formula; space group; method; result
B2 IrAl; -; revTPSS; "volume of the conventional unit cell 26.72 Å³; number of formula units Z 1"
IrPtSn4; #123; r2SCAN; "volume of the conventional unit cell 132.0 Å³; number of atoms in the cell 6"